With r²SCAN+SOC, we obtain for SnV₄Se₈ (F4̄3m, No. 216) a total spin magnetisation (μ₀M_spin) of 0.31 T.
Calculations on Ti₆Co₅Ga (Immm, No. 71) with r²SCAN+SOC yield a total spin magnetisation (μ₀M_spin) of 0.37 T.
With r²SCAN+SOC, we obtain for Ti₆Fe₅Rh (Cmmm, No. 65) a total spin magnetisation (μ₀M_spin) of 0.09 T.
With r²SCAN+SOC, we obtain for ZrMn₂Ga₅ (I4/mmm, No. 139) a total spin magnetisation (μ₀M_spin) of 0.58 T.
Calculations on ScFe₅Ga₇ (Imm2, No. 44) with r²SCAN+SOC yield a total spin magnetisation (μ₀M_spin) of 0.71 T.
Calculations on MgFe₆P₄ (P6̄m2, No. 187) with r²SCAN+SOC yield a total spin magnetisation (μ₀M_spin) of 0.52 T.
With r²SCAN+SOC, we obtain for HfCoRh₂ (P4/mmm, No. 123) a total spin magnetisation (μ₀M_spin) of 0.48 T.
With r²SCAN+SOC, we obtain for FeCo₆ (C2/m, No. 12) a total spin magnetisation (μ₀M_spin) of 2.15 T.
Calculations on Mn6Ni16As7 (Fm-3m) with r²SCAN+SOC yield a total spin magnetisation (μ₀M_spin) of 0.84 T.
Calculations on Ni9Pt2Sb (P4/mmm) with r²SCAN+SOC yield a total spin magnetisation (μ₀M_spin) of 0.47 T.
Calculations on Fe3Co5 (Imm2) with r²SCAN+SOC yield a total spin magnetisation (μ₀M_spin) of 2.34 T.
Calculations on Co₅IrPt₆ (Immm, No. 71) with r²SCAN+SOC yield a total spin magnetisation (μ₀M_spin) of 0.95 T.
Calculations on Ni4PdPt5 (Pmmm) with r²SCAN+SOC yield a total spin magnetisation (μ₀M_spin) of 0.50 T.
With r²SCAN+SOC, we obtain for Mn₂As₃ (C2/m, No. 12) a total spin magnetisation (μ₀M_spin) of 0.78 T.